Crystal & Symmetry & Theory & Result \\
\hline
EuTmCuS3 & Cmcm & r²SCAN & principal component of the electric field gradient at the europium site -5.20 ×10²¹ V/m²; η$_{Q}$(Eu) 0.96; unsigned quadrupole coupling constant (QCC) of Eu 114 MHz; highest NQR transition frequency for Eu 30.2 MHz; principal component of the electric field gradient at the copper site 1.22 ×10²¹ V/m²; η$_{Q}$(Cu) 0.76 \\
CaFe$_{4}$Ge$_{6}$ (calcium iron germanide) & I$\bar{4}$2m, #121 & r²SCAN & principal component of the electric field gradient at the calcium site 3.06 ×10²¹ V/m²; η$_{Q}$(Ca) 0.23; unsigned quadrupole coupling constant (QCC) of Ca 3.02 MHz; highest NQR transition frequency for Ca 0.644 MHz; principal component of the electric field gradient at the iron site -3.54 ×10²¹ V/m²; η$_{Q}$(Fe) 0.71 \\